We ran PET-OMat-S (machine-learned potential) on Na2LiNbS4 in P-42m and found that its cell volume V (Z = 1) is 291.3 Å³.
We ran GGA-PBEsol on Pb₂SSe in R3̄m, no. 166 and found that its unit cell volume (hexagonal axes, 12 atoms) is 323.0 Å³ and its volume per atom is 26.92 Å³.
We ran SevenNet-l3i5 (machine-learned potential) on TaNbCo₃Ni in R3m, no. 160 and found that its volume of the unit cell (hexagonal axes, 18 atoms) is 229.8 Å³ and its volume per atom is 12.76 Å³.
When tungsten mononitride in Pm3̄m, no. 221 is calculated with mBEEF, the unit-cell volume is 67.83 Å³, the number of formula units Z is 3 and the volume per atom is 11.31 Å³.
When WMo₂ in Fmmm, no. 69 is calculated with GGA-PBEsol, the cell volume V (12 atoms) is 185.7 Å³.
We ran PET-OMat-S (machine-learned potential) on Ta₂Cr₃CN₄ in Amm2, no. 38 and found that its volume of the conventional unit cell (20 atoms) is 186.8 Å³ and its volume per atom is 9.338 Å³.
When Ca₆NAsBi₂ in Fm3̄m, no. 225 is calculated with GGA-PBEsol, the conventional cell volume is 1084 Å³ and the number of atoms in the cell is 40.
When GaAl2N2As in P3m1 is calculated with GGA-PBEsol, the cell volume V (6 atoms) is 82.47 Å³ and the volume per atom is 13.75 Å³.
We ran GFN1-xTB (tight binding) on lonsdaleite (carbon) and found that its volume of the unit cell (4 atoms) is 22.32 Å³.
We ran PET-OMAD-S (machine-learned potential) on rock-salt CdTe in Fm-3m and found that its unit cell volume is 215.3 Å³ and its number of atoms in the cell is 8.
We ran MS2 on NaAsS₂ in P2₁/c, no. 14 and found that its conventional cell volume is 374.7 Å³ and its number of formula units Z is 4.
When Na₂BaSrSb₂ in P4̄m2, no. 115 is calculated with r2SCAN+D3(BJ), the unit-cell volume is 230.5 Å³ and the number of formula units Z is 1.
We ran SCAN on Bi2PbHfO6 in Pmm2 and found that its unit-cell volume is 169.6 Å³ and its number of formula units Z is 1.
We ran r2SCAN+rVV10 on Ni2Cu7 in P-31m and found that its unit cell volume (9 atoms) is 99.17 Å³ and its volume per atom is 11.02 Å³.
We ran LDA on Ca₂InGaN₂ in P4mm, no. 99 and found that its cell volume V (6 atoms) is 96.85 Å³.
When Ag₂GeS₃ in Cc, no. 9 is calculated with GGA-PBEsol, the volume of the unit cell (24 atoms) is 517.3 Å³.
When TaAsSe in P4/nmm, no. 129 is calculated with r²SCAN, the unit cell volume is 111.9 Å³ and the number of formula units Z is 2.
When BaAl₂Te₄ in P4/nbm, no. 125 is calculated with N12, the unit cell volume (14 atoms) is 483.2 Å³.
When In₈Ga₂₄BiP₃₁ in Cm, no. 8 is calculated with r2SCANh, the volume of the conventional unit cell is 2781 Å³ and the number of formula units Z is 2.
We ran GGA-PBEsol on Zr3In2 in R-3m and found that its cell volume (hexagonal axes, 15 atoms) is 326.7 Å³ and its volume per atom is 21.78 Å³.
We ran GGA-PBE on WAlN2 in P3m1 and found that its volume of the conventional unit cell is 45.14 Å³, its number of formula units Z is 1 and its volume per atom is 11.29 Å³.
When BaNbO2N in Pma2 is calculated with HSE, the conventional cell volume (10 atoms) is 138.0 Å³.
When Eu₅NiPb₃ in P6₃/mcm, no. 193 is calculated with PBE+U, the cell volume V is 601.9 Å³, the number of atoms in the cell is 18 and the volume per atom is 33.44 Å³.
When Sc₃BSe₆ in P1, no. 1 is calculated with r2SCAN+rVV10, the conventional cell volume is 1850 Å³ and the number of atoms in the cell is 80.
We ran r²SCAN on K3Y2AcO6 in C2/m and found that its volume of the conventional unit cell is 417.6 Å³ and its number of formula units Z is 2.
We ran GAM on TaNb₂W₄Ru in R3̄m, no. 166 and found that its conventional cell volume (hexagonal axes) is 393.7 Å³, its number of atoms in the cell is 24 and its volume per atom is 16.40 Å³.
When Zn₂Sn₂As₃P in C2, no. 5 is calculated with r²SCAN, the volume of the conventional unit cell is 393.3 Å³ and the number of atoms in the cell is 16.
We ran GGA-PBE on GaInN₂ in P4/mmm, no. 123 and found that its cell volume is 46.23 Å³ and its number of atoms in the cell is 4.
When Ba₂CuSe₃ in P6̄, no. 174 is calculated with PBE+D3(BJ), the unit cell volume (Z = 1) is 232.4 Å³.
We ran r²SCAN on VNiSi in F4̄3m, no. 216 and found that its unit cell volume (12 atoms) is 161.6 Å³ and its volume per atom is 13.46 Å³.
When RuRh3In4 in Cmmm is calculated with r2SCAN+rVV10, the unit cell volume is 259.2 Å³, the number of atoms in the cell is 16 and the volume per atom is 16.20 Å³.
We ran PET-MAD-S 1.6 (machine-learned potential) on K₂NaZnF₆ in I4/m, no. 87 (remark: doubtful) and found that its unit-cell volume is 278.3 Å³ and its number of formula units Z is 2.